r2SCAN gives Cd5MgSe6 (P3m1) a mean atomic volume of 28.4 Å^3/atom.
PET-OMat-S (machine-learned potential) gives TaIrNi (P63/mmc) (remark: without LO-TO splitting) an ω_max(Γ) of 228 cm-1.
LDA gives NbTiN2 (P4/mmm) (biaxially strained by -1.6% in the (001) plane) a mean atomic volume of 9.6 Å^3/atom.
r2SCAN predicts that AuAg14Mg (Amm2) has an Ag 4d projected DOS at the Fermi level (states/eV per Ag atom) of 0.037 and an Au 5d projected DOS at the Fermi level (states/eV per Au atom) of 0.065.
r2SCAN predicts that Zn2Ni2Mn (C2/m) has a saturation magnetization of 0.81 T and a P(EF) of -6 %.
r²SCAN + spin-orbit coupling gives electrons in the conduction band of Pt4TiHf2Sb4 (I-42m) (remark: The undoped crystal's own electrons and holes change the coefficient by 10 μV/K or more up to 10¹⁸ per cm³ at 900 K, and the second set's often at heavier doping and lower temperature too. Those values hang on the gap, and on giving electrons and holes the same relaxation time. HSE06 gives these bands a gap of 1.19 eV) a maximum PF/τ at 300 K of 13 ×10¹⁰ W/(m K² s), a maximum PF/τ at 600 K of 33 ×10¹⁰ W/(m K² s) and a maximum PF/τ at 900 K of 49 ×10¹⁰ W/(m K² s).
PBEsol predicts that ordered LiO4I0.5Br0.5 (I-4m2) (remark: without LO-TO splitting) has an ω_max(Γ) of 866 cm-1.
r2SCAN gives SnAg9Mg2 (P4/mmm) a bulk modulus K of 88 GPa.